DFT results

compound, space group, method, result
BaZrTeO6, P-31c, DFT-r2SCAN, per-axis rms displacement of Ba atoms from equilibrium at 0 K 0.040 Å; per-axis rms displacement of Zr atoms from equilibrium at 0 K 0.037 Å; per-axis rms displacement of Te atoms from equilibrium at 0 K 0.031 Å; per-axis rms displacement of O atoms from equilibrium at 0 K 0.059 Å
Ba4BiAsO, I4mm, r2SCAN+rVV10, per-axis rms displacement of Ba atoms from equilibrium at 0 K 0.045 Å; per-axis rms displacement of Bi atoms from equilibrium at 0 K 0.038 Å; per-axis rms displacement of As atoms from equilibrium at 0 K 0.050 Å; per-axis rms displacement of O atoms from equilibrium at 0 K 0.065 Å